Simulation summary

Al5As2Sb3 (R-3m), -3% biaxial strain in the (11-20) plane, other dimensions held | PBEsol | lowest optical phonon at the zone centre (negative if imaginary): 54.43 cm⁻¹
Ag2I3Cl (P-1), (100) surface plane | r²SCAN+rVV10 | surface energy: 0.25 J/m²
Ti4In3 (P6/mmm) | PBEsol | lowest optical phonon at the zone centre (negative if imaginary): 58.35 cm⁻¹ | resistivity from phonons at 300 K (in the basal plane): 41.86 μΩ cm | resistivity from phonons at 300 K (along c): 14.99 μΩ cm | electron-phonon coupling constant λ: 0.281 | electrons' mean free path at 300 K: 8.177 nm
CaAg2AlF8 (P2/m) | r²SCAN shifted to the HSE06 gap | refractive index at 589 nm (along b): 0.86 | refractive index at 589 nm (at 29° from a): 1.49 | refractive index at 589 nm (at 33° from c): 1.69
Ge3Si (P-4m2), at 300 K | r2SCAN | cubic forces at classical thermal displacements percent of harmonic: 14 | four phonon percent of heat carrying phonons scattering: 7 | tunnelling percent of conductivity: 0.00
Ti2In5 (P4/mbm) | r2SCAN | mean spins with what they induce (Ti): 0.81 μB
Y3BiO7 (P-1), missing Bi atom (v_{Bi}), site 1b at 0 0 0.5, in equilibrium with the phases into which the crystal would decompose | r²SCAN with HSE06 band edges | formation energy with Fermi level at valence band top (charge -5): 15.63 eV
PdIn2 (Fm-3m) | r2SCAN | plasma frequency: 8.23 eV | rms Fermi velocity: 12.4 ×10⁵ m/s | resistivity times mean free path: 9.16 ×10⁻¹⁶ Ω m²
Sc3Ru2Ir (P-3m1), (10-10) surface plane, 7.8 Å film | HSE06 (remark: doubtful: it includes the strain energy of another functional's geometry) | surface energy: 2.35 J/m²
chromium tantalate (P2/c) | Boltzmann equation in r²SCAN+U (remark: without scattering by spins) | ratio of the lattice thermal conductivity in r2SCAN+U at 300 K in the best direction to that in the worst: 1.6 | lattice thermal conductivity in r2SCAN+U at 300 K in the worst direction: 11.82 W/(m K) | mean lattice thermal conductivity at 300 K by the Boltzmann equation in r2SCAN+U: 15.54 W/(m K)
MgHgCd2S4 (I-42m) | AMSET without the carriers' screening of phonons (r²SCAN's bands fitted to HSE06's, with spin-orbit coupling) | mobility of electrons at 600 K by AMSET: 51 cm²/(V s) | peak power factor with electrons at 600 K by AMSET: 2.8 μW/(cm K²) | Seebeck coefficient with 10¹⁹ electrons per cm³ at 600 K by AMSET: -191 μV/K | peak figure of merit with electrons at 600 K for an assumed lattice: 0.14 | mobility of electrons at 600 K by AMSET along the second-best axis: 51 cm²/(V s) | rate at which polar phonons scatter electrons in the pure crystal at 600 K: 150.1 per ps
stannite Ag2CdSnSe4, +4.5% biaxial strain in the (110) plane | PET-OMat-S (machine-learned potential) | energy relative to the unstrained cell: 24.29 meV/atom | mean in-plane stress, positive in tension: 2.893 GPa